Simulation summary

At the DFT (PBEsol) level, trigonal ScAgMo2O8 (space group P-3m1, No. 164) shows a unit-cell volume (Z = 1) of 183.7 Å³.

At the B3LYP level, hexagonal La3CuGeSe7 (space group P63, No. 173) shows a unit-cell volume (Z = 2) of 656.2 Å³ and a volume per atom of 27.34 Å³.

At the DFT (PBE) level, tetragonal W3Al (space group P4/mmm, No. 123) shows a unit cell volume of 63.28 Å³, a number of formula units Z of 1 and a volume per atom of 15.82 Å³.

According to r2SCAN meta-GGA, Sc2TiN3 (space group P-3m1) has a volume of the unit cell of 63.78 Å³, a number of formula units Z of 1 and a volume per atom of 10.63 Å³.

According to PET-MAD-S 1.6 (machine-learned potential), zinc-blende BP (space group F-43m, No. 216) has a unit cell volume of 93.61 Å³ and a number of atoms in the cell of 8.

According to DFT (PBEsol), orthorhombic YZnGa (space group Imm2, No. 44) has a unit cell volume (Z = 4) of 231.8 Å³.

According to PET-OMAD-S+D3(BJ) (machine-learned potential), monoclinic ordered W0.75Mo0.25S1.75Te0.25 (space group Cm, No. 8) has a cell volume of 417.2 Å³ and a number of atoms in the cell of 24.

According to r2SCAN+rVV10, tetragonal NbTe4 (space group P4/mcc, No. 124) has a volume of the unit cell of 294.4 Å³ and a number of formula units Z of 2.

According to rigid-ion Morse (force field), orthorhombic TiGeO4 (space group Cmmm, No. 65) has a cell volume (12 atoms) of 119.1 Å³.

At the HSE06+D3(BJ) level, monoclinic C6H8P2O4 (space group P21/c, No. 14) shows a cell volume V of 487.1 Å³, a number of formula units Z of 2 and a volume per atom of 12.18 Å³.

At the r2SCAN meta-GGA level, hexagonal Pt2NbGa (space group P63/mmc, No. 194) shows a cell volume of 131.0 Å³ and a number of formula units Z of 2.

At the N12 level, La2RuCuC (space group P4/mmm) shows a cell volume V (Z = 1) of 105.1 Å³.

At the WC level, tetragonal Al2SnSe (space group I-42d, No. 122) shows a unit-cell volume (Z = 4) of 434.9 Å³.

At the r2SCAN meta-GGA level, Na4IrGe (space group I422) shows a volume of the unit cell of 280.3 Å³ and a number of formula units Z of 2.

According to r2SCAN meta-GGA, orthorhombic Zn2GeO4 (space group Pmn21, No. 31) has a conventional cell volume of 185.8 Å³ and a number of formula units Z of 2.

At the optB88-vdW level, body-centered cubic Sn shows a volume of the conventional unit cell of 59.92 Å³, a number of atoms in the cell of 2 and a volume per atom of 29.96 Å³.

At the EAM (force field) level, Pd4Ag5 (space group Immm) shows a volume of the conventional unit cell (18 atoms) of 285.5 Å³.

According to r2SCAN meta-GGA, rhombohedral Sr4La4Al6WSiO24 (space group R3, No. 146) has a unit cell volume (hexagonal axes, Z = 3) of 1318 Å³.

According to r2SCAN meta-GGA, cubic Tm3PbC (space group Pm-3m, No. 221) has a unit cell volume (5 atoms) of 115.0 Å³.

At the HSE06 hybrid DFT level, thortveitite-type Mg2As2O7 shows a unit cell volume of 260.3 Å³ and a number of atoms in the cell of 22.

According to r2SCAN meta-GGA, triclinic BaMgZn2F8 (space group P-1, No. 2) has a volume of the unit cell (12 atoms) of 169.3 Å³ and a volume per atom of 14.11 Å³.

According to r2SCAN+rVV10, Y3P2Se (space group P-3m1) has a unit cell volume of 138.4 Å³ and a number of formula units Z of 1.

At the DFT (PBEsol) level, Be2Hf (space group P6/mmm) shows a unit cell volume of 38.51 Å³ and a number of atoms in the cell of 3.

According to HSE06 hybrid DFT, tetragonal Li2RaGeSe4 (space group I-42m, No. 121) has a unit-cell volume (16 atoms) of 427.9 Å³.